crystal & space group & case & functional & remark & result \\
\hline
AgCu & Pm$\bar{3}$m, #221 & keeping the PdCu lattice & EAM (force field) & without LO-TO splitting & highest phonon wavenumber at q = 0 (without LO–TO splitting) 220 cm^-1 \\
TiSe$_5$ & P2$_1$/m, #11 & - & r2SCAN+D4 & - & formation energy -0.62 eV per atom \\
BaAuInSn$_2$ & Imm2, #44 & - & r2SCAN & - & Im ε$_{inter}$ at ħω = 0.5 eV 56; Im ε$_{inter}$ at ħω = 0.75 eV 34; Im ε$_{inter}$ at ħω = 1 eV 22; Im ε$_{inter}$ at ħω = 1.25 eV 17; Im ε$_{inter}$ at ħω = 1.5 eV 21; Im ε$_{inter}$ at ħω = 2 eV 23 \\
Ba$_3$B$_2$N$_4$ & P2$_1$2$_1$2$_1$, #19 & (101) surface plane & r2SCAN+rVV10 & - & surface energy 0.81 J/m2 \\
CaScAu$_4$Ga$_2$ & R$\bar{3}$m, #166 & - & r2SCAN & - & optical absorption per unit volume of a small spherical particle in water between 400 and 700 nm 26 μm²/μm³; optical absorption per unit volume of a small spherical particle in water between 700 and 1350 nm 2.9 μm²/μm³ \\
Mn$_2$Ni$_3$Ir$_3$ & Pmmm, #47 & - & r2SCAN & - & PDOS(E$_F$) of manganese 3d orbitals per eV per atom of Mn 0.46; PDOS(E$_F$) of nickel 3d orbitals per eV per atom of Ni 0.77; PDOS(E$_F$) of iridium 5d orbitals per eV per atom of Ir 1.04 \\
K$_3$PmTm$_2$O$_6$ & C2/m, #12 & - & r2SCAN & - & formation energy -3.02 eV per atom \\
PdNiGe$_2$ & P2$_1$/m, #11 & under 3 GPa & r2SCAN & - & distance from palladium to the furthest atom in its first coordination sphere 2.920 Å; volumetric change -1.980 % \\